TiF (space group R-3m), -1% biaxial strain in the (0001) plane by PBEsol+DMFT → Sommerfeld coefficient 2.084 mJ/(mol K²)
tetragonal Au6BiNi (space group P4/mmm, tetragonal) by PBEsol+DMFT → Sommerfeld coefficient 9.648 mJ/(mol K²)
Fe62B19Co19 amorphous alloy by DFT-r2SCAN (remark: a learned potential made the glass) → vibrational entropy (300 K) 3.04 k_B per atom, zero-point energy (ZPE) 48.2 meV/atom
Ba2MnNbO6 (space group C2/c) by r2SCAN+U → Cv (T = 50 K) 35 J/(mol K), Cv (T = 100 K) 94 J/(mol K), Cv (T = 200 K) 169 J/(mol K), Cv (T = 298 K) 204 J/(mol K), Cv (T = 600 K) 236 J/(mol K), Cv (T = 1000 K) 244 J/(mol K)
a-Si53C10N11H26 (density 2.254 g/cm³) by r2SCAN+rVV10 (remark: a learned potential made the glass; the alloy has partly unmixed) → vibrational entropy (300 K) 1.60 k_B per atom, zero-point energy (ZPE) 129 meV/atom
a-Ge21In20P12Se47 by r2SCAN+rVV10 (remark: a learned potential made the glass) → vibrational entropy (300 K) 4.74 k_B per atom, zero-point energy (ZPE) 28.0 meV/atom
trigonal Co3Ge3Pd2 (space group P3m1, trigonal) by PBEsol+DMFT → Sommerfeld coefficient 35.792 mJ/(mol K²)
trigonal Bi2Hf3P2Ti (space group P3m1, trigonal) by DFT-r2SCAN → formation energy relative to the convex hull 16 meV/atom, atomization energy per atom 5.28 eV atom⁻¹, density of states at the Fermi level 0.26 per eV per atom, γ_bare 4.88 mJ/(mol K²), calculated density 10.69 g/cc, E_form (SOC) -0.886 eV atom⁻¹